First-principles data

rock-salt YBi (Fm-3m)
functional: LDA
unit-cell volume (Z = 4): 233.9 Å³
volume per atom: 29.24 Å³